Computed values

Compound; Symmetry; Case; Functional; Remark; Average Nb–Nb bond length [Å]; avg. interatomic distance for bonded Nb–Au pairs [Å]; Average Au–Au bond length [Å]
Au0.75Nb0.25; No. 229; random solid solution; r2SCAN; The cell didn't keep the structure that is given, since it was strained by 20%, so its values are those of a distorted form; 2.89; 2.91; 2.93